Calculated properties

Within r2SCAN, Ga₂O₇Si₂ in P1̄ (temperature: 300) is found to have a largest eigenvalue of κ_lat (r2SCAN, phonon BTE, T = 300 K) of 16.53 W/m·K, a r2SCAN-BTE orientationally averaged lattice thermal conductivity at 300 K in the isotopically pure limit of 14.22 W/m·K, a 4ph scattering rate Γ_4ph normalised by the total rate for heat-carrying modes at 300 K (BTE with r2SCAN force constants) of 7.6 %, a MFP below which phonons contribute 50% of κ_lat at 300 K (r²SCAN, BTE) of 92.8 nm, a r2SCAN-BTE κ_l ∥ a at 300 K of 15.83 W/m·K and a r2SCAN lattice thermal conductivity κ_L in the b direction at 300 K from the phonon Boltzmann equation of 12.19 W/m·K. As₂K₂Si in Ibam was studied in r2SCAN, where its largest eigenvalue of κ_lat (r2SCAN, phonon BTE, T = 300 K) equals 2.80 W/m·K and its r2SCAN isotope effect P = (κ_pure − κ_nat)/κ_nat on the lattice thermal conductivity at 300 K equals 1.1 %. CdCsNdTe₃ in Cmcm was studied in r2SCAN, where its largest eigenvalue of κ_lat (r2SCAN, phonon BTE, T = 300 K) equals 1.08 W/m·K and its r2SCAN isotope effect P = (κ_pure − κ_nat)/κ_nat on the lattice thermal conductivity at 300 K equals 0.62 %. Al₂O₁₁Ta₆ in P3̄m1 (temperature: 300) was studied in r2SCAN, where its largest eigenvalue of κ_lat (r2SCAN, phonon BTE, T = 300 K) equals 28.15 W/m·K, its r2SCAN-BTE orientationally averaged lattice thermal conductivity at 300 K in the isotopically pure limit equals 24.76 W/m·K, its 4ph scattering rate Γ_4ph normalised by the total rate for heat-carrying modes at 300 K (BTE with r2SCAN force constants) equals 1.7 %, its MFP below which phonons contribute 50% of κ_lat at 300 K (r²SCAN, BTE) equals 206.4 nm, its r2SCAN-BTE κ_l ∥ a at 300 K equals 28.15 W/m·K and its r2SCAN lattice thermal conductivity κ_L in the b direction at 300 K from the phonon Boltzmann equation equals 28.15 W/m·K. BeO₂Zn in I4̄2d (temperature: 300) was studied in r2SCAN, where its largest eigenvalue of κ_lat (r2SCAN, phonon BTE, T = 300 K) equals 28.33 W/m·K, its r2SCAN-BTE orientationally averaged lattice thermal conductivity at 300 K in the isotopically pure limit equals 28.25 W/m·K, its 4ph scattering rate Γ_4ph normalised by the total rate for heat-carrying modes at 300 K (BTE with r2SCAN force constants) equals 4.4 %, its MFP below which phonons contribute 50% of κ_lat at 300 K (r²SCAN, BTE) equals 166.9 nm, its r2SCAN-BTE κ_l ∥ a at 300 K equals 28.33 W/m·K and its r2SCAN lattice thermal conductivity κ_L in the b direction at 300 K from the phonon Boltzmann equation equals 28.33 W/m·K. Within r2SCAN+rVV10, PbGeS2 in P21/c (temperature: 300) is found to have a largest eigenvalue of κ_lat (r2SCAN, phonon BTE, T = 300 K) of 1.77 W/m·K, a r2SCAN-BTE orientationally averaged lattice thermal conductivity at 300 K in the isotopically pure limit of 1.29 W/m·K, a 4ph scattering rate Γ_4ph normalised by the total rate for heat-carrying modes at 300 K (BTE with r2SCAN force constants) of 9.0 %, a MFP below which phonons contribute 50% of κ_lat at 300 K (r²SCAN, BTE) of 16.1 nm, a r2SCAN-BTE κ_l ∥ a at 300 K of 1.23 W/m·K and a r2SCAN lattice thermal conductivity κ_L in the b direction at 300 K from the phonon Boltzmann equation of 0.85 W/m·K. CdP in Pbca (temperature: 300) was studied in r2SCAN+rVV10, where its largest eigenvalue of κ_lat (r2SCAN, phonon BTE, T = 300 K) equals 2.55 W/m·K, its r2SCAN-BTE orientationally averaged lattice thermal conductivity at 300 K in the isotopically pure limit equals 2.31 W/m·K, its 4ph scattering rate Γ_4ph normalised by the total rate for heat-carrying modes at 300 K (BTE with r2SCAN force constants) equals 16.1 %, its MFP below which phonons contribute 50% of κ_lat at 300 K (r²SCAN, BTE) equals 49.6 nm, its r2SCAN-BTE κ_l ∥ a at 300 K equals 2.01 W/m·K and its r2SCAN lattice thermal conductivity κ_L in the b direction at 300 K from the phonon Boltzmann equation equals 2.30 W/m·K. Within r2SCAN, CdTe₈Tl₄Zn₅ in C2 (temperature: 300) is found to have a largest eigenvalue of κ_lat (r2SCAN, phonon BTE, T = 300 K) of 0.51 W/m·K, a r2SCAN-BTE orientationally averaged lattice thermal conductivity at 300 K in the isotopically pure limit of 0.44 W/m·K, a 4ph scattering rate Γ_4ph normalised by the total rate for heat-carrying modes at 300 K (BTE with r2SCAN force constants) of 20.2 %, a MFP below which phonons contribute 50% of κ_lat at 300 K (r²SCAN, BTE) of 27.4 nm, a r2SCAN-BTE κ_l ∥ a at 300 K of 0.41 W/m·K and a r2SCAN lattice thermal conductivity κ_L in the b direction at 300 K from the phonon Boltzmann equation of 0.41 W/m·K. Within r2SCAN, AgCaO₄V in Pnma is found to have a largest eigenvalue of κ_lat (r2SCAN, phonon BTE, T = 300 K) of 2.28 W/m·K. Within r2SCAN, DyScS3 in Pnma is found to have a largest eigenvalue of κ_lat (r2SCAN, phonon BTE, T = 300 K) of 2.26 W/m·K. As₂Be₃Li₃P in Cmme was studied in r2SCAN, where its largest eigenvalue of κ_lat (r2SCAN, phonon BTE, T = 300 K) equals 5.92 W/m·K. Within r2SCAN+rVV10, NaAlTe2 in I4/mcm is found to have a largest eigenvalue of κ_lat (r2SCAN, phonon BTE, T = 300 K) of 1.98 W/m·K.